Calculated properties

1. PdBa2O3 [Immm, #71]: r2SCAN unit cell volume 210.0 Å³, number of formula units Z 2
2. lead metaniobate [C2/m, #12]: PBEsol unit cell volume 264.4 Å³, number of atoms in the cell 18
3. B20 CoSi [P213]: SevenNet-0 (machine-learned potential) unit cell volume (Z = 4) 87.16 Å³
4. B2 ScCd [Pm-3m]: r2SCAN unit cell volume (Z = 1) 43.64 Å³
5. InRhAu2 [P4/mmm, #123]: r2SCAN unit cell volume 68.08 Å³, number of formula units Z 1
6. Mg2CaSb2 [P-3m1, #164]: HSE06 unit cell volume 142.2 Å³, number of atoms in the cell 5
7. Al2NiYLi2 [Cmcm, #63]: PBE unit cell volume 457.0 Å³, number of atoms in the cell 24
8. Mg5Lu6Ge5O24 [I-42d, #122]: r2SCAN unit cell volume (Z = 4) 1826 Å³
9. metatelluric acid [P21/c, #14]: r²SCAN+rVV10 unit cell volume (Z = 2) 132.0 Å³
10. Fe2Ru3Ge2Si [Pbam, #55]: PBE unit cell volume (Z = 2) 211.0 Å³
11. H4NI [P4/nmm]: LDA unit cell volume (Z = 2) 145.6 Å³
12. TiV3C2Ge2 [P3m1, #156]: PBEsol unit cell volume 94.86 Å³, number of formula units Z 1